First-principles data

r²SCAN predicts that WPt₂Cu [No. 123] has an E_hull of 1 meV/atom, a cohesive energy Ec of 6.07 eV per atom, a total DOS at the Fermi energy of 0.46 per eV per atom, a band value of the electronic specific heat coefficient of 4.36 mJ/(mol K²), a ρ_calc of 18.42 g/cc and a spin-orbit-corrected formation energy per atom of -0.250 eV per atom.